compound  symmetry  case  functional  remark  result
MgCd2Se3  Imm2  -  r²SCAN and r²SCAN+rVV10  signs depend on the cell's orientation  ions' part of the Pockels coefficient (r51) 0.73 pm/V; ions' part of the Pockels coefficient (r13) 0.74 pm/V; ions' part of the Pockels coefficient (r42) -0.52 pm/V; ions' part of the Pockels coefficient (r23) -0.40 pm/V; ions' part of the Pockels coefficient (r33) 0.09 pm/V
triclinic Br2NbS2  P-1  electron carriers  r²SCAN+SOC  -  highest power factor over relaxation time (300 K) 9.1 ×10¹⁰ W/(m K² s); highest power factor over relaxation time (600 K) 17 ×10¹⁰ W/(m K² s); highest power factor over relaxation time (900 K) 21 ×10¹⁰ W/(m K² s)
monoclinic Ni2TaTe3  P2_1/m  -  r²SCAN+rVV10  -  shear modulus 20 GPa; Young's modulus 51 GPa
orthorhombic MgSe2Zn(100) slab  Pmn2_1  MgSe2Zn-terminated, with MgSe2Zn beneath, from the bulk band edges  r²SCAN+rVV10  -  surface ionization energy 6.19 eV
hexagonal N10Sc2Zr7  P6_3/mmc  -  r²SCAN  -  energy of formation -1.89 eV per atom
tetragonal HfP2Sc  P4/mmm  -  r²SCAN+SOC  -  density of states within about 0.2 eV of the Fermi level 0.314 states/eV per atom; mean Fermi velocity 7.751 10⁵ m/s
cubic AlY  Pm-3m  -  PET-OMAD-S (machine-learned potential)  -  shear modulus (Hill average) 36.26 GPa; Young's modulus (Hill average) 90.68 GPa; elastic constant C11 80.51 GPa; elastic constant C12 50.60 GPa; elastic constant C44 64.63 GPa; Poisson's ratio (Hill average) 0.251
Wadsley–Roth Nb9O25V  -  hole carriers  HSE06+SOC  The holes are so heavy that they may hop rather than move in bands, which the calculation assumes  Seebeck coefficient at 600 K (doping 1e+18 per cm³) 738 μV/K; Seebeck coefficient at 600 K (doping 1e+19 per cm³) 539 μV/K; Seebeck coefficient at 600 K (doping 1e+20 per cm³) 342 μV/K; Seebeck coefficient at 600 K (doping 1e+21 per cm³) 155 μV/K
monoclinic BHO4Zn2(10-1) slab  P2_1  OH-terminated, with Zn beneath  r²SCAN  -  theoretical gap at face 3.32 eV
orthorhombic InTi4  Immm  -  r²SCAN  -  nearest neighbours (Ti–Ti) 2.74 Å; nearest neighbours (In–In) 2.98 Å
Fr2MnTe2S6  P-3c1  -  r²SCAN+rVV10  -  net moment 0.00 μB per atom
tetragonal GeMgO4Zn  P4_122  -  r²SCAN  -  energy above hull 0.0 meV/atom; cohesive energy 4.81 eV/atom; density 5.24 g/cm³